Simulation summary

| crystal | symmetry | functional | remark | mixing enthalpy with respect to I4/mmm K2OsO2Cl4 and I4/mmm K2OsO2Br4 [meV/atom] |
|---|---|---|---|---|
| orthorhombic K2OsO2Br3Cl | Fmm2 | DFT-LDA | doubtful: the cell and its end members may not have kept one structure | 2.834 |